Cd2K2F7 (space group Cmmm, No. 65) by HSE06 -> theoretical gap of one spin 6.64 eV
ordered In0.25Al0.75P0.75As0.25 (space group P3m1, No. 156) by PBEsol -> volume 22.3 Å³ per atom
ScNbS4 (space group C2/m) by r2SCAN with spin–orbit coupling (remark: The undoped crystal's own electrons and holes change the coefficient by 10 μV/K or more up to 10²⁰ per cm³ at 300 K, up to 10²⁰ at 600 K and up to 10²⁰ at 900 K, and the second set's often at heavier doping and lower temperature too. Those values, of which some even have their sign reversed, hang on the gap, and on giving electrons and holes the same relaxation time. r2SCAN usually makes a gap too narrow. HSE06 gives these bands a gap of 0.32 eV) -> undoped Seebeck coefficient with scattering by density of states (300 K) -54 μV/K, undoped Seebeck coefficient with scattering by density of states (600 K) -32 μV/K, undoped Seebeck coefficient with scattering by density of states (900 K) -31 μV/K
2-MnP4 (space group P-1, No. 2), electron carriers by HSE06 with spin–orbit coupling -> Seebeck coefficient at 600 K (doping 1e+18 per cm³) -637 μV/K, Seebeck coefficient at 600 K (doping 1e+19 per cm³) -440 μV/K, Seebeck coefficient at 600 K (doping 1e+20 per cm³) -259 μV/K, Seebeck coefficient at 600 K (doping 1e+21 per cm³) -141 μV/K
CrFeMgO4 (001) surface (space group Imma, No. 74), terminated by a half-occupied layer of Mg over Cr2O4, from the bulk band edges by r2SCAN+U -> surface ionization energy 4.99 eV
AlBiB2O6 (space group C2, No. 5), point defect Ge_Al, on 1 of 4 sublattice sites by HSE06 -> theoretical widest gap near the Fermi level 3.881 eV, theoretical gap between filled and empty levels 1.280 eV, net spin moment of the cell 1 μB, largest spin moment on one atom 0.197 μB
C11H8FN3O (space group Pc, No. 7) by r2SCAN+rVV10 -> mean Bader charge (C) 0.42 e, mean Bader charge (H) 0.15 e, mean Bader charge (O) -1.23 e, mean Bader charge (N) -1.30 e, mean Bader charge (F) -0.70 e
wurtzite BeTe by HSE06 (remark: doubtful: it includes the strain energy of another functional's geometry) -> formation energy -0.49 eV per atom
ordered LaHf0.5Zr0.5P2 (space group P2/m, No. 10) by r2SCAN -> resistivity times mean free path along worst axis 18.2 ×10⁻¹⁶ Ω m²
Ca2PCl (space group R-3m, No. 166) by r2SCAN+rVV10 -> shear modulus 26 GPa, Young's modulus 64 GPa
MgCsSb (space group P4/nmm, No. 129), for T = 300 K by r2SCAN+rVV10 -> median speed (heat carriers along the worst direction) 0.83 km/s, median lifetime (heat carriers along the worst direction) 15 ps
AgDyTe2 (space group P-421m, No. 113) by r2SCAN with spin–orbit coupling (remark: The undoped crystal's own electrons and holes change the coefficient by 10 μV/K or more up to 10¹⁸ per cm³ at 900 K, and the second set's often at heavier doping and lower temperature too. Those values hang on the gap, and on giving electrons and holes the same relaxation time. r2SCAN usually makes a gap too narrow. In the DFT code and without spin-orbit coupling, HSE06 gives these bands a gap of 1.42 eV) -> undoped conductivity over relaxation time (600 K) 0.00024 ×10¹⁸ per Ω m s, undoped conductivity over relaxation time (900 K) 0.014 ×10¹⁸ per Ω m s
Co5Ca2C4 (space group Fmmm, No. 69) by r2SCAN -> permittivity at 633 nm (ε1) 5.9, permittivity at 633 nm (ε2) 19
KAg2InCl6 (space group R3) by r2SCAN+rVV10 -> hole mass (in the ab plane) 2.8 m_e, hole mass (along c) 1.9 m_e
K2Hg2CdSe4 (space group C2/m) by r2SCAN+rVV10 -> mean Bader basin volume (K) 21.7 Å³, mean Bader basin volume (Hg) 24.3 Å³, mean Bader basin volume (Cd) 19.3 Å³, mean Bader basin volume (Se) 34.6 Å³
Ru5Rh3 (space group I-4m2, No. 119) by PBEsol -> volume 13.4 Å³ per atom
In2CdS4 (space group Fd-3m, No. 227) by r2SCAN -> mean linear thermal expansion (1000 K) 9.4 ppm/K, mean linear thermal expansion (1300 K) 9.4 ppm/K
Ga2PtMgSr (space group Imm2, No. 44) by r2SCAN -> states at the Fermi level 0.54 per eV per atom
Ca3Cu2Zn2As4 (space group P-3m1), Cu on Zn's site by r2SCAN with HSE06 band edges (remark: Its formation energy is below zero at every Fermi level, so either the crystal takes up this defect in bulk, or a competing phase that would limit it isn't listed) -> transition level above valence band (0/-1) 0.01 eV, transition level below conduction band (0/-1) 0.66 eV
Cu3Pt4 (space group I4/mmm, No. 139), using the Au4Cu3 cell parameters by PBEsol -> elastic constant C33 155.0 GPa, elastic constant C44 84.21 GPa, Poisson's ratio (Hill average) 0.397, longitudinal speed of sound in a polycrystal 3.442 km/s, transverse speed of sound in a polycrystal 1.422 km/s, elastic Debye temperature 196.0 K
ZnAgCa2 (space group P4/mmm, No. 123) by r2SCAN -> colour CIELAB (L*) 75, colour CIELAB (a*) 4, colour CIELAB (b*) 2, colour CIELAB (C*) 5
Cu2Zn0.083Mg0.917SiSe4 (space group Pmn21, No. 31), statistically disordered mixed crystal by r2SCAN -> mixing energy 0.3 meV/atom, interaction parameter 0.033 eV per shared site, density 4.73 g/cm³, volume above Vegard's law 0.0 %
La2Ag2O2SeS (space group P4mm) by HSE06 -> electronic permittivity 6.10, refractive index 2.47, birefringence 0.078, reflectance below the gap 0.179, electronic polarisability 23.4 Å³ per formula unit
MgZnIn2Si2N6 (space group P1) by PET-MAD-S 1.6 (machine-learned potential) -> formation energy -0.80 eV per atom
Sr2CuZn2Sb3 (space group P63/mmc), Hg substituting for Cu, 1 in 6 by optPBE-vdW -> substitution energy 0.79 eV
C12H13ClN2O4 (space group P-1, No. 2) by r2SCAN+rVV10 -> electrons per atom (filled shells, C 2p) 2.6, band centre from the valence band top (filled shells, C 2p) -5.76 eV, electrons per atom (filled shells, H 1s) 0.5, band centre from the valence band top (filled shells, H 1s) -7.20 eV, electrons per atom (filled shells, O 2p) 4.8, band centre from the valence band top (filled shells, O 2p) -5.04 eV
FeLa2Ge2 (space group C2/m, No. 12) by r2SCAN -> bulk modulus 66 GPa
AlNbO4 (110) with an Ag (111) overlayer by r2SCAN+rVV10 with HSE06 band edges (remark: this method failed a lab check: a barrier's change between two metals on one substrate) -> electron barrier 1.24 eV, hole barrier 3.87 eV
MgCa5 (space group Cmmm, No. 65) by r2SCAN -> interband ε2 (0.5 eV) 71, interband ε2 (0.75 eV) 26, interband ε2 (1 eV) 18, interband ε2 (1.25 eV) 13, interband ε2 (1.5 eV) 9.7, interband ε2 (2 eV) 4.2
Al2Pd8Ti (space group C2/m, No. 12) by r2SCAN -> interband ε2 (0.5 eV) 84, interband ε2 (0.75 eV) 54, interband ε2 (1 eV) 38, interband ε2 (1.25 eV) 30, interband ε2 (1.5 eV) 34, interband ε2 (2 eV) 33
BaAs2 (space group Pc), Te on As's site, site 2a at 0.9 0.35 0.71 by r2SCAN+rVV10 with HSE06 band edges -> emission width at 300 K (hole capture at charge 0) 0.27 eV
In2AlAs3 (space group I-4m2) by r2SCAN+rVV10 -> shear modulus 33 GPa, Young's modulus 85 GPa